First-principles data

Calculations on lonsdaleite (C) in No. 194 with PBE yield a volume of the unit cell of 22.84 Å³, a number of atoms in the cell of 4 and a volume per atom of 5.709 Å³. Calculations on cubic Ag3PO4 with r2SCAN yield a volume of the unit cell of 217.9 Å³ and a number of atoms in the cell of 16. Calculations on Bi2Th3N2 in No. 12 with r²SCAN+rVV10 yield a volume of the unit cell (14 atoms) of 354.8 Å³ and a volume per atom of 25.34 Å³. With HSEsol, we obtain for Na7Li4Cu3SnTe9 in C2221 a volume of the unit cell of 2436 Å³, a number of formula units Z of 4 and a volume per atom of 25.38 Å³. With PET-OMat-S (machine-learned potential), we obtain for InGa4Al3SbAs7 in Pm a volume of the unit cell of 403.0 Å³ and a number of formula units Z of 1. Calculations on AlCoO3 in No. 148 with SevenNet-l3i5 (machine-learned potential) yield a volume of the unit cell (hexagonal axes, Z = 6) of 264.2 Å³ and a volume per atom of 8.805 Å³. With r²SCAN+rVV10, we obtain for Fe2KS4 in No. 87 a volume of the unit cell (14 atoms) of 315.3 Å³. Calculations on C4H14MoN2S4 in No. 2 with r²SCAN+rVV10 yield a volume of the unit cell (50 atoms) of 581.0 Å³. With r²SCAN+rVV10, we obtain for KCo2As2 in I4/mmm a volume of the unit cell of 187.2 Å³, a number of atoms in the cell of 10 and a volume per atom of 18.72 Å³. Calculations on PdP2 in Pa-3 with r2SCAN yield a volume of the unit cell of 189.2 Å³ and a number of formula units Z of 4. Calculations on Ba3SbP in No. 65 with r²SCAN+rVV10 yield a volume of the unit cell (Z = 4) of 827.6 Å³. Calculations on ZnCuPtBa in No. 160 with SevenNet-l3i5 (machine-learned potential) yield a volume of the unit cell (hexagonal axes, 12 atoms) of 290.2 Å³. With PET-OMat-S (machine-learned potential), we obtain for VTaC2 in No. 187 a volume of the unit cell (4 atoms) of 48.34 Å³. With r²SCAN+rVV10, we obtain for Fe2Mn5S8 in No. 38 a volume of the unit cell of 625.8 Å³ and a number of atoms in the cell of 30. Calculations on SnPtLaSi in No. 63 with r2SCAN yield a volume of the unit cell (16 atoms) of 361.6 Å³. With vdW-DF3-opt1, we obtain for Sr2Zr3O8 in C2/m a volume of the unit cell (Z = 2) of 395.0 Å³. With r2SCAN, we obtain for RuBi2 in Pnnm a volume of the unit cell of 144.4 Å³ and a number of formula units Z of 2. Calculations on FeLiRb2F6 in No. 164 with PBE yield a volume of the unit cell (Z = 1) of 164.1 Å³. With LAK, we obtain for SnGePb4 in P3m1 a volume of the unit cell of 246.2 Å³ and a number of formula units Z of 1. Calculations on GaBNAs in No. 187 with LDA yield a volume of the unit cell (4 atoms) of 62.42 Å³. Calculations on KRb2CsS4 in No. 156 with r²SCAN+rVV10 yield a volume of the unit cell of 271.3 Å³ and a number of formula units Z of 1. Calculations on Ag2Au in R-3m with MACE-MPA-0 (machine-learned potential) yield a volume of the unit cell (hexagonal axes) of 161.7 Å³ and a number of atoms in the cell of 9. With r2SCAN, we obtain for V3Mg3SrTlO12 in No. 74 a volume of the unit cell of 1039 Å³ and a number of formula units Z of 4. With PBEsol, we obtain for LaNaO2 in No. 141 a volume of the unit cell of 258.6 Å³ and a number of atoms in the cell of 16. Calculations on Cu4Si2TeSe5 in No. 8 with r2SCAN yield a volume of the unit cell (24 atoms) of 517.5 Å³. Calculations on Ti2HfSi3 in No. 5 with SevenNet-0 (machine-learned potential) yield a volume of the unit cell (Z = 4) of 376.7 Å³ and a volume per atom of 15.70 Å³. With r²SCAN+rVV10, we obtain for In3Co in No. 136 a volume of the unit cell of 322.9 Å³ and a number of formula units Z of 4. With PBEsol, we obtain for YbCd2P2 in P-3m1 a volume of the unit cell (5 atoms) of 104.8 Å³. With SCAN+rVV10, we obtain for Mo4S2Te5Se in Pm a volume of the unit cell of 275.2 Å³ and a number of atoms in the cell of 12. With LDA, we obtain for YNa2SbS4 in No. 10 a volume of the unit cell (Z = 1) of 171.2 Å³. With r²SCAN+U, we obtain for Ni2AgTeO6 in No. 1 a volume of the unit cell of 113.1 Å³ and a number of atoms in the cell of 10. With PBE, we obtain for wurtzite LiI a volume of the unit cell of 133.6 Å³ and a number of atoms in the cell of 4.